Simulation summary

Dy₄Te₃S₄ (C2/m) / r2SCAN+rVV10 (remark: 4f levels left out) / energy above hull 0.0 meV/atom / density 6.43 g/cm³ / formation energy with spin-orbit coupling -1.989 eV/atom
Sr₃TbRhO₆ (R3̄c) / r2SCAN / elastic constant (C11) 185 GPa / elastic constant (C12) 76.4 GPa / elastic constant (C13) 70.8 GPa / elastic constant (C33) 270 GPa / elastic constant (C44) 70.0 GPa / elastic constant (C14) 10.7 GPa
Li₂Ca₂P₆O₁₈·8H₂O (P1̄) / r2SCAN / bulk modulus 39 GPa
ScHfZr₃ (Cm), (001)-plane biaxial strain: +2.4%, cell clamped out of plane / r2SCAN / density of states within about 0.2 eV of the Fermi level 1.482 states/eV per atom / energy relative to the unstrained cell 15.52 meV/atom / mean in-plane stress, positive in tension 4.210 GPa
CaAg₄In₆ (I4̄2m) / r2SCAN / interband ε2 (3 eV) 8.4 / interband ε2 (5 eV) 2.4
Tl₂GaCrF₆ (Pmmn) / r2SCAN+U / net moment 0.3 μB/atom
Zr₄NiGe (I422) / r2SCAN / density of states within about 0.2 eV of the Fermi level 1.093 states/eV per atom / Drude plasma energy (mean over directions) 2.989 eV / Drude plasma energy (in the basal plane) 2.799 eV / Drude plasma energy (along c) 3.336 eV / resistivity times mean free path, ρλ (mean over directions) 15.63 10⁻¹⁶ Ω m² / resistivity times mean free path, ρλ (in the basal plane) 16.37 10⁻¹⁶ Ω m²
CsYZnSe₃ (Cmcm), at a temperature of 600 K / r2SCAN+rVV10 / median speed (heat carriers along the best direction) 1.4 km/s / median lifetime (heat carriers along the best direction) 3.7 ps
CsRbNaAlH₆ (F4̄3m), (001)-plane biaxial strain: +1% / AM05 / energy relative to the unstrained cell 0.397 meV/atom / mean in-plane stress, positive in tension 0.421 GPa
KIn(SeO₄)₂ (R3̄) / r2SCAN / hole mass (in the ab plane) 7.4 m_e / hole mass (along c) 3.7 m_e
NaLiNi₂F₆ (R3) / r2SCAN+U / mean Bader charge (Na) 0.90 e / mean Bader charge (Li) 0.92 e / mean Bader charge (Ni) 1.49 e / mean Bader charge (F) -0.80 e
Zr₆C₄P (Cmcm) / r2SCAN / permittivity at 633 nm (ε1) 5.8 / permittivity at 633 nm (ε2) 15
Ir6Zn5Sn (Immm) / r2SCAN / interband ε2 (3 eV) 12 / interband ε2 (5 eV) 5.5
Mg₂IrIn (P4/mmm) / r2SCAN / volume 18 Å³/atom
MoPd4Au (Pmmm) / r2SCAN / states at the Fermi level per eV per atom of its element (Mo 4d) 1.25 / states at the Fermi level per eV per atom of its element (Pd 4d) 0.39 / states at the Fermi level per eV per atom of its element (Au 5d) 0.16
BaPd₂Zn₂ (Fddd) / r2SCAN+rVV10 / calculated band gap 0.0 eV
Cs₃Ag₂UBr₉ (P3̄m1) / r2SCAN+U / hole mass (in the ab plane) 2.2 m_e / hole mass (along c) 5.7 m_e
Pd₇InBi₂Sb₂ (C2/m) / r2SCAN / absorption of a small sphere in water (400 to 700 nm) 17 μm²/μm³ / absorption of a small sphere in water (700 to 1350 nm) 3.2 μm²/μm³
LaMgON (Pmc2₁) / r2SCAN / electron density of states mass 0.44 m_e / effective density of conduction states at 300 K 7.2e+18 per cm³ / distance to the next conduction band 1.67 eV / hole mass 1.1 m_e / hole density of states mass 4.1 m_e / effective density of valence states at 300 K 2.1e+20 per cm³
Ca₂ZrPt₃Si₄ (P4̄m2) / r2SCAN / electrons per atom (filled shells, Zr 4d) 3.2 / band centre from the Fermi level (filled shells, Zr 4d) -2.21 eV / electrons per atom (filled shells, Pt 5d) 9.0 / band centre from the Fermi level (filled shells, Pt 5d) -4.21 eV / electrons per atom (filled shells, Si 3p) 3.1 / band centre from the Fermi level (filled shells, Si 3p) -3.33 eV
CuGa3As2Se2 (P-4m2), Cu on Ga's site, site 1d at 0 0 0.5 / r2SCAN with HSE06 band edges (remark: further charges may be stable) / transition level above valence band (0/-1) 0.05 eV / transition level below conduction band (0/-1) 0.92 eV / transition level above valence band (-1/-2) 0.20 eV / transition level below conduction band (-1/-2) 0.77 eV
Fm-3m TiC(100) on P42/nmc ZrO2(100) / r2SCAN+rVV10 (remark: this method failed a lab check: work of separation) / work of separation 1.31 J/m²
Gd3NCl6 (P-1) / r2SCAN / density 4.77 g/cm³ / energy above competing phases -3 meV/atom / cohesive energy 4.96 eV/atom
Y10IrAl3 (P63/mmc) / r2SCAN / bulk modulus 56 GPa
LaYNi₂Al₄ (Amm2) / r2SCAN / reflectance (450 nm) 50 % / reflectance (550 nm) 54 % / reflectance (633 nm) 56 % / reflectance (650 nm) 56 %
CaCu2In4 (Pnma) / r2SCAN / electrons per atom (filled shells, Cu 3d) 9.7 / band centre from the Fermi level (filled shells, Cu 3d) -3.26 eV / electrons per atom (filled shells, In 5s) 1.2 / band centre from the Fermi level (filled shells, In 5s) -5.54 eV / electrons per atom (filled shells, In 5p) 2.3 / band centre from the Fermi level (filled shells, In 5p) -3.00 eV
LaPd₄Ag₂ (I4/mmm) / PBEsol / volume 18 Å³/atom
Na₃Ba₂EuBiSb₂ (Amm2) / r2SCAN+rVV10 / volume 34 Å³/atom
CuAu-ordered CuAlSe₂, Cu-site Zn, site fraction 1/8 / DD-r2SCANH (remark: doubtful) / net spin moment of the cell 0.250 μB / largest spin moment on one atom 0.017 μB
TaNS(0001) slab (R3̄m), terminated by S over Ta, from the bulk band edges / r2SCAN+rVV10 / surface electron affinity 5.6 eV
zinc-blende InP (F-43m) / GLLB-SC / mean electron mass 0.08 m_e; vs experiment: electron mass = 0.077 m_e (zincblende, 300 K)
TiAl3-type Pd₃In, (001)-plane biaxial strain: -1% / MS2 / density of states within about 0.2 eV of the Fermi level 0.494 states/eV per atom / mean Fermi velocity 5.459 10⁵ m/s